Computed values

Crystal; Space group; Functional; B0 [GPa]; observed
GaSiSe; No. 166; r²SCAN+D4; 38; -
C18H12Dy2O14; No. 2; r²SCAN+rVV10; 35; -
BaYAs; No. 139; PET-MAD-S 1.6 (machine-learned potential); 42; -
Y3Zn; No. 71; r²SCAN; 48; -
Nb6Cu7; No. 166; PET-MAD-S 1.6 (machine-learned potential); 162; -
zinc blende titanium carbide; -; r²SCAN; 173; TiC (Fm-3m): bulk modulus 247 GPa (initial value from lattice parameter compression, shock-based marker pressure scale, high-pressure X-ray diffraction)
ZnBe4Se5; No. 36; r²SCAN+rVV10; 78; -
Hf6C; No. 162; GGA-PBEsol; 125; -